Calculated properties

formula, symmetry, system, functional, result, measured
erlichmanite (OsS2), -, -, HSE06, calculated Eg 1.03 eV, "optical gap = 2.0 eV (pyrite, polycrystal)"
tetragonal Ag2CdSiTe4, "I-42m, no. 121", Co substituting for Cd, r2SCAN+rVV10 with HSE06 band edges, (+/0) thermodynamic transition level above the valence band edge 0.01 eV; (+/0) thermodynamic transition level below the conduction band edge 1.11 eV; (0/-) thermodynamic transition level above the valence band edge 0.88 eV; (0/-) thermodynamic transition level below the conduction band edge 0.23 eV, -